Compound; Symmetry; Method; Result
LuMnRh2; Fm-3m; DFT (r2SCAN); "energy above the convex hull 0.0 meV/atom; cohesive energy 5.34 eV per atom; density of states at the Fermi level 0.50 per eV per atom; bare Sommerfeld coefficient 4.76 mJ/(mol K²); ρ_calc 11.13 g/cm3"
Zr2Pd5Pt; Pbam; DFT (r2SCAN); "energy above the convex hull 16 meV/atom; cohesive energy 5.58 eV per atom; density of states at the Fermi level 0.23 per eV per atom; bare Sommerfeld coefficient 4.32 mJ/(mol K²); ρ_calc 11.78 g/cm3; formation energy with SOC -0.873 eV per atom"
YHf5N6; C2/m; DFT (r2SCAN); "energy above the convex hull 43 meV/atom; cohesive energy 7.28 eV per atom; density of states at the Fermi level 0.28 per eV per atom; bare Sommerfeld coefficient 7.8 mJ/(mol K²); ρ_calc 12.3 g/cm3; formation energy with SOC -1.890 eV per atom"
PtCu2; I4_1/amd; DFT (r2SCAN); "energy above the convex hull 8 meV/atom; cohesive energy 4.65 eV per atom; density of states at the Fermi level 0.50 per eV per atom; bare Sommerfeld coefficient 3.51 mJ/(mol K²); ρ_calc 13.88 g/cm3; formation energy with SOC -0.148 eV per atom"
Sc2NiPd; P4/mmm; DFT (r2SCAN); "energy above the convex hull 20 meV/atom; cohesive energy 4.87 eV per atom; density of states at the Fermi level 0.63 per eV per atom; bare Sommerfeld coefficient 5.92 mJ/(mol K²); ρ_calc 6.30 g/cm3"
NiB; Cmcm; PBEsol+DMFT; coefficient of the T-linear term in the electronic heat capacity 1.440 mJ/(mol K²)
LaYSc2; Fm-3m; DFT (r2SCAN); "energy above the convex hull 84 meV/atom; cohesive energy 3.94 eV per atom; density of states at the Fermi level 1.16 per eV per atom; bare Sommerfeld coefficient 10.96 mJ/(mol K²); ρ_calc 4.42 g/cm3"
Ba2LaIn3; Cmmm; DFT (r2SCAN); "energy above the convex hull 54 meV/atom; cohesive energy 3.09 eV per atom; density of states at the Fermi level 0.44 per eV per atom; bare Sommerfeld coefficient 6.30 mJ/(mol K²); ρ_calc 5.82 g/cm3"
1T-Gd2CCl2; -; r2SCAN+rVV10; "vibrational entropy S_vib at T = 50 K 16.0 J/(mol K); vibrational entropy S_vib at T = 100 K 52.0 J/(mol K); vibrational entropy S_vib at T = 200 K 114.0 J/(mol K); vibrational entropy S_vib at T = 298 K 157.5 J/(mol K); vibrational entropy S_vib at T = 600 K 240.0 J/(mol K); vibrational entropy S_vib at T = 1000 K 303.0 J/(mol K)"
Mn2TiS4; Cm; DFT (r2SCAN); "vibrational entropy S_vib at T = 50 K 16.1 J/(mol K); vibrational entropy S_vib at T = 100 K 60.2 J/(mol K); vibrational entropy S_vib at T = 200 K 144.2 J/(mol K); vibrational entropy S_vib at T = 298 K 205.8 J/(mol K); vibrational entropy S_vib at T = 600 K 322.0 J/(mol K); vibrational entropy S_vib at T = 1000 K 410.2 J/(mol K)"
MoNiSi; P21/m; DFT (r2SCAN); "energy above the convex hull 59 meV/atom; cohesive energy 5.44 eV per atom; density of states at the Fermi level 0.73 per eV per atom; bare Sommerfeld coefficient 5.16 mJ/(mol K²); ρ_calc 8.04 g/cm3"
RaMg3Pb2; C2/m; DFT (r2SCAN); "energy above the convex hull 11 meV/atom; cohesive energy 2.42 eV per atom; density of states at the Fermi level 0.25 per eV per atom; bare Sommerfeld coefficient 3.60 mJ/(mol K²); ρ_calc 6.34 g/cm3; formation energy with SOC -0.396 eV per atom"
NiUS3; Pnma; DFT (r2SCAN); "energy above the convex hull 29 meV/atom; cohesive energy 5.06 eV per atom; density of states at the Fermi level 0.07 per eV per atom; bare Sommerfeld coefficient 0.75 mJ/(mol K²); ρ_calc 7.00 g/cm3; formation energy with SOC -1.264 eV per atom"
Rb3Li2ScF9; P-3m1; DFT (r2SCAN); "energy above the convex hull 40 meV/atom; cohesive energy 4.35 eV per atom; density of states at the Fermi level 0.24 per eV per atom; bare Sommerfeld coefficient 8.4 mJ/(mol K²); ρ_calc 3.81 g/cm3"
NbPt2Al3; P4/mmm; PBEsol+DMFT; coefficient of the T-linear term in the electronic heat capacity 6.228 mJ/(mol K²)
VZn3; Pm-3m; DFT (PBEsol); "lowest ω_opt(Γ) (< 0 if imaginary) 160.4 cm-1; average linear thermal expansion coefficient at 300 K 12.16 ×10⁻⁶ K⁻¹; macroscopic Grüneisen parameter at 300 K 1.699; heat capacity C_p at 300 K 96.24 J/(mol K); entropy at 298.15 K 121.96 J/(mol K)"